Simulation summary

r²SCAN run on Al4ZnAs4Se [R3m] finished: entropy of lattice vibrations at 50 K = 27 J/(mol K), entropy of lattice vibrations at 100 K = 88 J/(mol K), entropy of lattice vibrations at 200 K = 201 J/(mol K), entropy of lattice vibrations at 298 K = 286 J/(mol K), entropy of lattice vibrations at 600 K = 449 J/(mol K), entropy of lattice vibrations at 1000 K = 575 J/(mol K)
r²SCAN run on europium tin sulfide Eu2SnS4 [Pbam] finished: hull distance = 11 meV per atom, cohesive energy Ec = 4.43 eV atom⁻¹, Fermi-level density of states = 0.65 per eV per atom, unrenormalized Sommerfeld coefficient γ0 = 10.71 mJ/(mol K²), D_calc = 5.38 g/cm3, spin-orbit-corrected formation energy per atom = -1.652 eV atom⁻¹; vs measured: Eu2SnS4 (orthorhombic): density 4.95 g/cm³ (from X-ray cell)
r²SCAN run on La5Sc [R32] finished: hull distance = 28 meV per atom, cohesive energy Ec = 3.92 eV atom⁻¹, Fermi-level density of states = 1.10 per eV per atom, unrenormalized Sommerfeld coefficient γ0 = 15.60 mJ/(mol K²), D_calc = 5.77 g/cm3
r²SCAN run on SrAg2GaGe [Imm2] finished: hull distance = 49 meV per atom, cohesive energy Ec = 3.19 eV atom⁻¹, Fermi-level density of states = 0.37 per eV per atom, unrenormalized Sommerfeld coefficient γ0 = 4.40 mJ/(mol K²), D_calc = 6.79 g/cm3
r²SCAN run on gallium germanide Ga3Ge [Pm-3m] finished: hull distance = 248 meV per atom, cohesive energy Ec = 2.85 eV atom⁻¹, Fermi-level density of states = 0.37 per eV per atom, unrenormalized Sommerfeld coefficient γ0 = 3.52 mJ/(mol K²), D_calc = 6.44 g/cm3
r²SCAN run on Zr3Pt [Pm-3n] finished: hull distance = 31 meV per atom, cohesive energy Ec = 6.29 eV atom⁻¹, Fermi-level density of states = 1.21 per eV per atom, unrenormalized Sommerfeld coefficient γ0 = 11.40 mJ/(mol K²), D_calc = 9.66 g/cm3, spin-orbit-corrected formation energy per atom = -0.604 eV atom⁻¹
r²SCAN run on Ir-Cu compound IrCu [P4/nmm] finished: hull distance = 56 meV per atom, cohesive energy Ec = 5.45 eV atom⁻¹, Fermi-level density of states = 0.65 per eV per atom, unrenormalized Sommerfeld coefficient γ0 = 3.08 mJ/(mol K²), D_calc = 16.38 g/cm3, spin-orbit-corrected formation energy per atom = 0.052 eV atom⁻¹
r2SCAN, harmonic, at constant volume run on Ga2Si2O7 [C2/c] finished: r²SCAN-calculated harmonic lattice heat capacity Cv at 298 K = 178 J/(mol K)
PBEsol+DMFT run on CV2 [P-3m1], +2.4% uniaxial strain along [0001] finished: Sommerfeld parameter γ = 2.916 mJ/(mol K²); vs measured: unstrained VC0.5 (alloy, orthorhombic, Pbcn): Sommerfeld coefficient 2.27 mJ/(mol K²)
r²SCAN run on melt-quenched amorphous W80N20 (remark: a learned potential made the glass) finished: lattice vibrational entropy at 300 K = 3.85 k_B per atom, zero-point energy per atom = 40.5 meV per atom
r2SCAN, quasi-harmonic to first order, at constant pressure, with the electrons' part, if any run on yttrium tungsten boride YWB4 [Pbam] finished: Cp(300 K) from r2SCAN = 99.0 J/(mol K)
r²SCAN run on AgRuO3 [R-3] finished: entropy of lattice vibrations at 50 K = 14.5 J/(mol K), entropy of lattice vibrations at 100 K = 39.0 J/(mol K), entropy of lattice vibrations at 200 K = 83.0 J/(mol K), entropy of lattice vibrations at 298 K = 119.5 J/(mol K), entropy of lattice vibrations at 600 K = 196.0 J/(mol K), entropy of lattice vibrations at 1000 K = 257.5 J/(mol K)
PBEsol+DMFT run on WC-type MoN [P-6m2] finished: Sommerfeld parameter γ = 3.034 mJ/(mol K²)
PBEsol+DMFT run on Ta-Rh-Sn compound Ta4RhSn [I422] finished: Sommerfeld parameter γ = 12.648 mJ/(mol K²)
r²SCAN run on hafnium ruthenium silicide Hf2Ru3Si4 [C2/c] finished: hull distance = 0.0 meV per atom, cohesive energy Ec = 6.46 eV atom⁻¹, Fermi-level density of states = 0.34 per eV per atom, unrenormalized Sommerfeld coefficient γ0 = 7.29 mJ/(mol K²), D_calc = 9.76 g/cm3, spin-orbit-corrected formation energy per atom = -0.867 eV atom⁻¹
PBEsol+DMFT run on TiSiP [P4/nmm] finished: Sommerfeld parameter γ = 2.652 mJ/(mol K²)
r²SCAN run on Pb2O3 [P21/c] finished: entropy of lattice vibrations at 50 K = 21.5 J/(mol K), entropy of lattice vibrations at 100 K = 53.5 J/(mol K), entropy of lattice vibrations at 200 K = 106.0 J/(mol K), entropy of lattice vibrations at 298 K = 146.0 J/(mol K), entropy of lattice vibrations at 600 K = 226.5 J/(mol K), entropy of lattice vibrations at 1000 K = 288.5 J/(mol K); vs measured: standard entropy 152 J/(mol K) (monoclinic, 298 K)
r²SCAN run on manganese nickel germanide MnNi3Ge2 [P63/mmc] finished: hull distance = 29 meV per atom, cohesive energy Ec = 4.43 eV atom⁻¹, Fermi-level density of states = 0.56 per eV per atom, unrenormalized Sommerfeld coefficient γ0 = 7.98 mJ/(mol K²), D_calc = 8.41 g/cm3
r2SCAN+U run on quadruple perovskite Fe4Cu3YO12 [Im-3] finished: molar heat capacity at constant volume at 50 K = 42 J/(mol K), molar heat capacity at constant volume at 100 K = 138 J/(mol K), molar heat capacity at constant volume at 200 K = 296 J/(mol K), molar heat capacity at constant volume at 298 K = 380 J/(mol K), molar heat capacity at constant volume at 600 K = 464 J/(mol K), molar heat capacity at constant volume at 1000 K = 486 J/(mol K)
r²SCAN run on GaAgSiS4 [I-4] finished: molar heat capacity at constant volume at 50 K = 44.8 J/(mol K), molar heat capacity at constant volume at 100 K = 85.4 J/(mol K), molar heat capacity at constant volume at 200 K = 132.3 J/(mol K), molar heat capacity at constant volume at 298 K = 151.2 J/(mol K), molar heat capacity at constant volume at 600 K = 168.0 J/(mol K), molar heat capacity at constant volume at 1000 K = 172.2 J/(mol K)
r2SCAN+rVV10 run on CdP15 [P-1] finished: hull distance = 58 meV per atom, cohesive energy Ec = 3.39 eV atom⁻¹, Fermi-level density of states = 0.28 per eV per atom, unrenormalized Sommerfeld coefficient γ0 = 10.4 mJ/(mol K²), D_calc = 2.98 g/cm3
r2SCAN+rVV10 run on indium zirconium fluoride In3ZrF7 [P1] finished: entropy of lattice vibrations at 50 K = 75 J/(mol K), entropy of lattice vibrations at 100 K = 170 J/(mol K), entropy of lattice vibrations at 200 K = 309 J/(mol K), entropy of lattice vibrations at 298 K = 404 J/(mol K), entropy of lattice vibrations at 600 K = 585 J/(mol K), entropy of lattice vibrations at 1000 K = 724 J/(mol K)
PBEsol+DMFT run on Sc-Ni-Cu compound ScNiCu [Cmcm], (100) surface plane, t_film = 3.9 Å finished: Sommerfeld parameter γ = 6.441 mJ/(mol K²)
r²SCAN run on Ni3Sn4 alloyed with Cu at 3 of 9 Ni positions and Sb at 6 of 12 Sn positions (remark: it fails the test of stability) finished: excess volume relative to the pure elements = -12.86 %, enthalpy of formation = -0.1053 eV/atom, decomposition energy (compound minus competing phases) = 0.0710 eV/atom
r²SCAN run on Eu-Ni-In compound EuNi5In [R-3m] finished: hull distance = 8 meV per atom, cohesive energy Ec = 4.16 eV atom⁻¹, Fermi-level density of states = 1.04 per eV per atom, unrenormalized Sommerfeld coefficient γ0 = 17.22 mJ/(mol K²), D_calc = 9.18 g/cm3
r2SCAN, harmonic run on rock-salt HfN finished: first phonon band gap edge ratio from r2SCAN (upper/lower, 1 when there is no gap) = 2.71, E_ZPE (r2SCAN) = 58.2 meV per atom, r2SCAN vibrational entropy at 298 K = 46.4 J/(mol K); vs measured: standard entropy 45.66 J/(mol K) (298 K)
PBEsol+DMFT run on Rh2CoSe6 [C2/m] finished: Sommerfeld parameter γ = 7.380 mJ/(mol K²)
r²SCAN run on PtAl with Ga substituted for 1 of the 12 Al atoms finished: excess volume relative to the pure elements = -7.62 %, enthalpy of formation = -1.08 eV/atom, decomposition energy (compound minus competing phases) = 0.00025 eV/atom
PBEsol+DMFT run on La-Ru-Co compound LaRuCo2 [C2/m] finished: Sommerfeld parameter γ = 16.724 mJ/(mol K²)
r²SCAN run on vanadium tungsten sulfide V4WS8 [P63/mmc] finished: hull distance = 164 meV per atom, cohesive energy Ec = 4.87 eV atom⁻¹, Fermi-level density of states = 0.07 per eV per atom, unrenormalized Sommerfeld coefficient γ0 = 2.1 mJ/(mol K²), D_calc = 4.99 g/cm3, spin-orbit-corrected formation energy per atom = -0.992 eV atom⁻¹
r²SCAN run on lithium yttrium copper phosphide LiYCu2P2 [P-3m1] finished: hull distance = 0.0 meV per atom, cohesive energy Ec = 4.28 eV atom⁻¹, Fermi-level density of states = 0.05 per eV per atom, unrenormalized Sommerfeld coefficient γ0 = 0.72 mJ/(mol K²), D_calc = 5.27 g/cm3
r2SCAN, quasi-harmonic to first order, at constant pressure, with the electrons' part, if any run on Pt2Sc2O7 [Fd-3m] finished: Cp(300 K) from r2SCAN = 204 J/(mol K)